Calculated properties

Ba3LaBiS6 in R-3c by r²SCAN+rVV10 => single-axis rms displacement u$_{rms}$ (Ba, 0 K) 0.041 Å, single-axis rms displacement u$_{rms}$ (La, 0 K) 0.037 Å, single-axis rms displacement u$_{rms}$ (Bi, 0 K) 0.033 Å, single-axis rms displacement u$_{rms}$ (S, 0 K) 0.057 Å